1T-CrTe2 (P-3m1)
functional: rev-vdW-DF2
ΔH_f: -0.17 eV atom⁻¹